Calculated properties

At the WC level, Pd substituting for Sn in fluorite-type PtSn2 (Fm-3m) (1 in 16) (remark: doubtful: it includes the strain energy of another functional's geometry) shows an energy of substitution of 0.3 eV. At the r2SCAN+U+rVV10 level, Cs₃Co₂Br₈ (R3̄m) shows a calculated band gap of 0.0 eV. According to r2SCAN with HSE06 band edges, Ti on the Sc site (TiSc) in CaSc₂TiO₆ (R3) (site at 0 0 0.22, multiplicity 3, Wyckoff letter a) (remark: further charges may be stable) has a luminescence band width at 300 K for capture of a hole by the defect with charge 0 of 0.57 eV. At the r²SCAN level, cesium gadolinium sulfate (R32) shows a Bader partial charge averaged over Cs sites of 0.93 e, a Bader partial charge averaged over Gd sites of 2.34 e, a Bader partial charge averaged over S sites of 4.10 e and a Bader partial charge averaged over O sites of -1.43 e. According to r2SCAN+rVV10, PbZnSSe (P6₃mc) (at a pressure of 1 GPa) has a cell volume per atom of 25 Å³ per atom. At the r²SCAN level, PdF2 (Pbca) shows an electric field gradient Vzz at F of 14.8 ×10²¹ V/m² and a quadrupole asymmetry parameter for fluorine of 0.93. According to GGA-PBEsol, NiAs-type barium monoxide (P6₃/mmc) has a bulk modulus B0 of 76 GPa. Experiment gives BaO (rock salt, Fm-3m) a bulk modulus of 72 GPa (280 K, adiabatic, Hill average of single-crystal constants, ultrasonic pulse). At the r²SCAN level, the (331) face of ordered In₀.₇₅Ga₀.₂₅P (P4̄3m) (remark: may be polar) shows a surface energy of 0.9 J m-2. According to r2SCAN+U, NiGaF₆ (R3̄) has a formation energy of -2.4 eV per atom. According to r2SCAN+U and HSE06, CaVSb2O8 (Cmmm) has a frequency of the strongest IR mode of 633 cm-1, an integrated IR intensity (strongest peak) of 3079 km/mol, a total integrated IR intensity of 13517 km/mol and a maximum polar-mode LO frequency ωLO of 858 cm-1. At the r²SCAN level, Ti2FeIr2CuIn2 (P-4m2) shows a Bader partial charge averaged over Ti sites of 1.45 e, a Bader partial charge averaged over Fe sites of -0.06 e, a Bader partial charge averaged over Ir sites of -1.71 e, a Bader partial charge averaged over Cu sites of -0.23 e and a Bader partial charge averaged over In sites of 0.41 e. According to r²SCAN, Fe₂WGa (Fm3̄m) has a C_abs/V of a small sphere in water (400–700 nm) of 9.4 μm²/μm³ and a C_abs/V of a small sphere in water (700–1350 nm) of 4.2 μm²/μm³. According to r²SCAN, La6Mg5Ag (Cmmm) has a partial DOS of La 5d states at EF per eV and La atom of 1.43, a partial DOS of La 4f states at EF per eV and La atom of 0.10 and a partial DOS of Ag 4d states at EF per eV and Ag atom of 0.098. According to r²SCAN, Na₂ZnGeO₄ (Pc) (calculated at 300 K) has a lattice thermal conductivity along the a axis of 6.8 W m-1 K-1, a lattice contribution to the b-axis thermal conductivity of 5.1 W m-1 K-1 and a κL along c of 7.4 W m-1 K-1. At the r²SCAN level, La₄CoBi (C2/c) shows a La 5d PDOS per atom integrated over occupied states of 2.3, a barycentre of the filled part of the La 5d band referenced to the Fermi energy of -1.66 eV, a La 4f PDOS per atom integrated over occupied states of 0.2, a barycentre of the filled part of the La 4f band referenced to the Fermi energy of -1.44 eV, a Co 3d PDOS per atom integrated over occupied states of 7.9 and a barycentre of the filled part of the Co 3d band referenced to the Fermi energy of -2.01 eV. According to r2SCAN+U, MgZnMnF₆ (P3̄1c) has a conduction-band density-of-states effective mass of 0.53 m₀, an effective density of states in the conduction band at 300 K of 9.6e+18 cm^-3, a spacing of the two lowest conduction bands in the spin channel of the CBM of 1.67 eV, a mh* (DOS) of 39 m₀, an effective valence band density of states (300 K) of 6.2e+21 cm^-3 and a ΔE to next VB (same spin) of 0.00 eV.